Simulation summary

| Crystal | Symmetry | Functional | Volume of the unit cell (8 atoms) [Å³] | Volume per atom [Å³] |
|---|---|---|---|---|
| SmRuAsO | P4/nmm | DFT (r2SCAN) | 136.3 | 17.04 |